Calculated properties

BaPd₃Sn₂ (P6mm, no. 183) / r2SCAN / unit-cell volume: 135.5 Å³ / number of formula units Z: 1
BeTe (F-43m) / r2SCAN / unit-cell volume: 181.0 Å³ / number of atoms in the cell: 8
YTh2GeSi4 (Amm2) / HSE06 / unit-cell volume (16 atoms): 341.6 Å³ / volume per atom: 21.35 Å³
Sr₃HfO₅ (P4̄n2, no. 118) / r2SCAN / unit-cell volume: 573.1 Å³ / number of atoms in the cell: 36